Simulation summary

formula & symmetry & system & functional & remark & result \\
\hline
BaCa2PBi & P4mm & - & PET-MAD-S 1.6 (machine-learned potential) & - & lowest zone-centre optic mode frequency (negative when imaginary) 54.66 1/cm \\
Ba6SnPb2Ge3 & #5 & - & PET-OMat-S (machine-learned potential) & - & E_form -0.6 eV per atom \\
KNbV2O8 & #62 & - & r²SCAN+SOC & - & r²SCAN bandgap including SOC 2.92 eV \\
CaLa4Sn15 & #123 & - & DFT (r2SCAN) & - & maximum ρλ over the transport axes 12.6 ×10⁻¹⁶ Ω m² \\
Fm-3m ThGe(100) on P-3m1 CaMg2Sb2(10-11) & - & - & r²SCAN+rVV10 & - & shortest interatomic distance across the interface 2.66 Å; potential step due to the interface dipole 0.42 eV \\
Sr2PdCu6Si & #166 & - & DFT (r2SCAN) & - & reflectance at 450 nm 54 %; reflectance at 550 nm 58 %; reflectance at 633 nm 63 %; reflectance at 650 nm 64 % \\
Ga2AlN2As & #44 & (100) surface, 5.1 Å film & DFT-PBEsol & - & specific surface energy 1.2 J/m² \\
MnFeTi(PO4)3 & #161 & - & r²SCAN+U & - & electron effective mass 45.00 m_e \\
Cs2AlBr5 & #123 & - & DFT (r2SCAN) & - & lowest zone-centre optic mode frequency (negative when imaginary) -118.6 1/cm \\
SrPdAg4 & #187 & on the lattice of SrPdCu4 & DFT (r2SCAN) & - & lowest zone-centre optic mode frequency (negative when imaginary) -45.09 1/cm \\
Li3Pm2ErSe6 & #12 & - & DFT (r2SCAN) & 4f levels left out & hull distance 3 meV atom⁻¹; density 5.50 g/cm^3 \\
V7Fe & #139 & - & MACE-MPA-0 (machine-learned potential) & - & elastic stiffness constant C44 55.06 GPa; polycrystalline Poisson's ratio ν (Hill average) 0.364; longitudinal acoustic velocity (polycrystalline average) 6.802 km/s; polycrystalline shear wave velocity 3.144 km/s; elastic Debye temperature θD 449.1 K \\